Calculated properties

Crystal & Space group & Functional & Result \\
\hline
TaFeCSe2 & P3m1 & r2SCAN+D3(BJ) & conventional cell volume (5 atoms) 77.75 Å³; volume per atom 15.55 Å³ \\
Ga4InSb3As2 & R3m & DFT-PBEsol & conventional cell volume (hexagonal axes, 30 atoms) 820.5 Å³; volume per atom 27.35 Å³ \\
NbWCAs & Pmma & DFT-r2SCAN & conventional cell volume (8 atoms) 114.4 Å³ \\
SnCuNa2Cl6 & R3 & PET-MAD-S 1.6 (machine-learned potential) & conventional cell volume (hexagonal axes) 717.7 Å³; number of atoms in the cell 30 \\
Cd2HgZn2S5 & Cm & DFT-r2SCAN & conventional cell volume 460.2 Å³; number of formula units Z 2 \\
InBSb2 & P-4m2 & r2SCAN+D4 & conventional cell volume 204.4 Å³; number of atoms in the cell 8; volume per atom 25.55 Å³ \\
Ti2ZrHfN4 & Cm & DFT-PBEsol & conventional cell volume 168.6 Å³; number of formula units Z 2 \\
Sr2NiPd & R3m & r2SCAN+rVV10 & conventional cell volume (hexagonal axes, Z = 3) 366.7 Å³ \\